First-principles data

Formula  Symmetry  Theory  Remark  Total spin moment per formula unit [μB]
MnP-type PdGe  Pnma  r2SCAN  -  0.00
Heusler Co2MnGa  -  PBE  -  4.07
tetragonal La1 Mn1 Si1  P4/nmm  r2SCAN  -  2.93
orthorhombic Cd1 Cs1 La1 Te3  Cmcm  r2SCAN  -  0.00
orthorhombic Mg1 Mn1 Se1 Te1  Pmm2  WC  another spin order may be lower  5.0
hexagonal As1 Fe6 Sn1  P-6m2  SCAN  another spin order may be lower  15.91
orthorhombic Hf1 Rh6 Y5  Immm  r2SCAN  -  0.00
monoclinic Cl13 Cs3 W2 Zn2  Cm  r2SCAN+U+rVV10  -  0.00
Ca4RuO6  R-3c  PBEsol  other calculations of this phase find no net moment  2.00
tetragonal Hg2 Mg1 Mn1 Te4  P-4m2  PBEsol  not the ground state  4.99
Hf2RuSb2  P-4m2  r2SCAN  -  0.00
monoclinic Cl7 I1 S1  P21/c  rev-vdW-DF2  -  0.00